Simulation summary

crystal	space group	theory	result
calcium palladium arsenide (Ca2Pd4As3)	I-4m2	r²SCAN	conventional cell volume (Z = 2) 355.1 Å³; volume per atom 19.73 Å³
RbVWO6	Ima2	PBE+U	conventional cell volume 537.8 Å³; number of atoms in the cell 36; volume per atom 14.94 Å³
Y4Co2Zn3	P2/m	r²SCAN	conventional cell volume 185.8 Å³; number of atoms in the cell 9; volume per atom 20.65 Å³
La-Ir-Al compound La4IrAl	F-43m	r²SCAN	conventional cell volume 2836 Å³; number of formula units Z 16
Ga6N5P	P3m1	GGA-PBEsol	conventional cell volume 151.1 Å³; number of formula units Z 1
KGaF3	P-3m1	r²SCAN+rVV10	conventional cell volume (Z = 2) 190.1 Å³
osmium digermanide	P4/mmm	r²SCAN	conventional cell volume (Z = 1) 49.17 Å³
Mg-Zr-In compound Mg2ZrIn4	I4/mmm	r²SCAN	conventional cell volume 320.6 Å³; number of atoms in the cell 14
lithium cerium hafnium selenide (Li3Ce3HfSe8)	R-3m	r²SCAN+rVV10	conventional cell volume (hexagonal axes) 1151 Å³; number of formula units Z 3
La2CoAg	P21/m	GGA-PBEsol	conventional cell volume (Z = 2) 193.1 Å³
WMoH2Br4	C2/m	r²SCAN+U	conventional cell volume (16 atoms) 412.8 Å³
PdSn2	I41/acd	HSEsol	conventional cell volume (Z = 16) 1008 Å³